Calculated properties

When ilmenite-type cadmium titanium oxide is calculated with r2SCAN, the cell volume (hexagonal axes, 30 atoms) is 354.3 Å³. We ran PBEsol on Sc2TaMn (Imm2) and found that its unit cell volume is 143.1 Å³ and its number of atoms in the cell is 8. We ran r2SCAN on Mg2STe (P4/mmm) and found that its cell volume V is 88.61 Å³, its number of atoms in the cell is 4 and its volume per atom is 22.15 Å³. When Y2ZnNiSe5 (R3m) is calculated with r²SCAN+rVV10, the volume of the conventional unit cell (hexagonal axes) is 5352 Å³ and the number of formula units Z is 24. We ran PBEsol on tetragonal TaZnTl2 (P4/mmm) and found that its conventional cell volume (4 atoms) is 78.13 Å³ and its volume per atom is 19.53 Å³. We ran r²SCAN+rVV10 on Sr2AlBiO6 (I4/m) and found that its cell volume V is 248.0 Å³ and its number of atoms in the cell is 20. We ran PBE+U on MnZn2Ta2O8 (C2/c) and found that its unit cell volume is 624.5 Å³ and its number of atoms in the cell is 52. When W5Ir4Ni (P4/mmm) is calculated with r²SCAN+rVV10, the conventional cell volume is 144.3 Å³ and the number of formula units Z is 1. When Ti3WPd2 (Cmmm) is calculated with PET-MAD-S 1.6 (machine-learned potential), the volume of the conventional unit cell (12 atoms) is 187.8 Å³ and the volume per atom is 15.65 Å³. We ran PET-OMat-S (machine-learned potential) on trigonal Zr2NbCN2 (P-3m1) and found that its unit cell volume is 72.20 Å³ and its number of formula units Z is 1. We ran LDA on Be3HgSe4 (P-43m) and found that its cell volume (Z = 1) is 152.8 Å³. When monoclinic RbKAuAs (P21/m) is calculated with PBEsol, the unit cell volume is 242.3 Å³ and the number of formula units Z is 2.